Simulation summary

Formula	Symmetry	Case	lab value	Functional	Remark	Result
Tl2TiCl5	P4/mmm	-	-	r²SCAN+U+rVV10	-	largest atomic moment 0.82 μB; magnetisation 0.00 T; lead of parallel spins over the best other order -12 meV per magnetic atom
rutile GeO2	-	+3% biaxial strain in the (100) plane	unstrained GeO2 (rutile, P42/mnm): band gap = 4.68 eV	PBE0@PBE	-	computed band gap 3.58 eV
zinc-blende ZnS	F-43m	-0.5% uniaxial strain along [111]	-	AM05	-	energy relative to the unstrained cell 0.186 meV/atom; uniaxial stress, positive in tension -0.619 GPa
CrF2	Pbam, no. 55	-	CrF2 (P21/c): formation enthalpy = -757 kJ/mol, or -2.62 eV/atom (298 K)	r²SCAN+U	-	energy of formation -2.66 eV per atom
Si wafer with 5×10¹⁸ atoms/cm³ B in the bulk and 1×10²¹ atoms/cm³ P initially in the top 32 nm after a 1170 °C, 0.001 s drive-in	-	-	-	PBEsol	-	drive-in 2.05 nm; sheet resistance 157 Ω/sq; slope at the junction 0.446 nm/decade; active dopant at the surface 34.4 10¹⁹ cm⁻³
SrSiTeO6	P312	-	-	HSE	-	computed band gap 5.42 eV
URuB4	Cmmm, no. 65	-	-	r²SCAN	-	energy given off in reacting with ice 1.63 eV per molecule
zinc blende CdS	F-43m, no. 216	-	-	phonons at Γ and the response to a field (r²SCAN)	-	static permittivity, as AMSET was given it 9.1; polar phonon's effective energy 36 meV
AgCuSn	F-43m, no. 216	on the lattice of AgCuAl	-	r²SCAN	-	electron-phonon coupling constant λ 0.279; electrons' mean free path at 300 K 20.57 nm
beta-KBiS2	-	on the lattice of TlBiS2	-	GGA-PBE	-	mean electron mass 0.25 electron masses
Zn2STe	P3m1	-	-	WC	doubtful: the gap is so narrow that the bands may be inverted	hole mass (harmonic mean over directions) 0.209 m_e
ThFeCoAs2	P4/nmm, no. 129	-	-	r²SCAN	-	density 9.93 g/cm³; cohesive energy 4.88 eV/atom; states at Fermi level 0.545 per eV per atom
LuIr2B	P6_222, no. 180	-	-	GGA-PBE	-	bulk modulus 197 GPa
LiMo3AsS5	Cm, no. 8	-	-	r²SCAN	-	energy of formation -0.93 eV per atom
Hg2WO4	C2/c, no. 15	-	-	r²SCAN	-	density 9.39 g/cm³; energy above competing phases -29 meV/atom; cohesive energy 4.39 eV/atom
Mo3Co2Be18	Fd-3m, no. 227	-	-	r²SCAN	-	net moment 0.00 μB per atom